hexagonal Zr3C (space group P6_3/mmc) by r²SCAN → unit cell volume 150.6 Å³, number of formula units Z 2
tetragonal Hf2SiP3 (space group P-4m2) by rev-vdW-DF2 → unit cell volume (6 atoms) 98.78 Å³
cubic CuAgScY (space group F-43m) by r²SCAN → unit cell volume 327.7 Å³, number of atoms in the cell 16
trigonal PtWSe4 (space group P3m1) by r2SCAN+rVV10 → unit cell volume 130.3 Å³, number of formula units Z 1
melilite-type Be2Er2GeO7 by r²SCAN → unit cell volume 255.4 Å³, number of atoms in the cell 24, volume per atom 10.64 Å³
tetragonal NbYBa2O6 (space group P4/mmm) by SevenNet-l3i5 (machine-learned potential) → unit cell volume (Z = 1) 158.4 Å³, volume per atom 15.84 Å³
tetragonal HfZnO3 (space group I4/mcm) by LDA → unit cell volume 235.2 Å³, number of atoms in the cell 20, volume per atom 11.76 Å³
monoclinic Ni3Pt (space group P2/m) by LAK (remark: doubtful) → unit cell volume 51.59 Å³, number of formula units Z 1
cubic MnAgRb2F6 (space group Fm-3m) by PET-OMat-S (machine-learned potential) → unit cell volume (40 atoms) 671.8 Å³
rhombohedral IrAuSe2 (space group R-3m) by PBEsol → unit cell volume (hexagonal axes) 263.1 Å³, number of formula units Z 3, volume per atom 21.93 Å³
rhombohedral Pb3Si2 (space group R-3m) by HSE06 → unit cell volume (hexagonal axes, Z = 6) 956.0 Å³
Cs2CrF2I4 (space group I4/mmm) by r²SCAN → unit cell volume 686.1 Å³, number of atoms in the cell 18
NaMgAs (space group P4/nmm) by PET-OMat-S (machine-learned potential) → unit cell volume 140.5 Å³, number of atoms in the cell 6
monoclinic AgYSr2Se4 (space group P2/m) by r²SCAN → unit cell volume (8 atoms) 218.8 Å³, volume per atom 27.35 Å³
orthorhombic GdCsSiS4 (space group P2_12_12_1) by r2SCAN+rVV10 → unit cell volume (28 atoms) 746.8 Å³
Cd3Mg3S2Se4 (space group P3m1) by PBEsol → unit cell volume (12 atoms) 311.4 Å³
rhombohedral Sn3Pb4Se7 (space group R-3m) by vdW-DF → unit cell volume (hexagonal axes, 42 atoms) 1317 Å³
orthorhombic Bi16EuCa3 (space group Imm2) by PBE+U → unit cell volume (Z = 2) 1290 Å³
tetragonal NbHfO4 (space group P-42_1m) by mBEEF → unit cell volume 145.1 Å³, number of atoms in the cell 12
monoclinic CaGeP2O8 (space group C2/m) by r²SCAN → unit cell volume (24 atoms) 276.6 Å³
GaAl2N3 (space group P63mc) by PBEsol → unit cell volume (12 atoms) 129.2 Å³, volume per atom 10.77 Å³
trigonal Hg2SrBaSb2 (space group P-3m1) by r²SCAN → unit cell volume (6 atoms) 193.2 Å³
orthorhombic PbBa2F6 (space group Immm) by r2SCAN+rVV10 → unit cell volume (Z = 2) 335.7 Å³, volume per atom 18.65 Å³
cubic HgTlF3 (space group Pm-3m) by HSE06 → unit cell volume 94.90 Å³, number of formula units Z 1